crystal & symmetry & theory & result \\
\hline
Ca8CuSn2 & C2/m & r²SCAN & permittivity at 633 nm (ε1) -0.46; permittivity at 633 nm (ε2) 14 \\
CeRa2S4 & Pbam & r2SCAN+rVV10 & distance to the next valence band 0.00 eV \\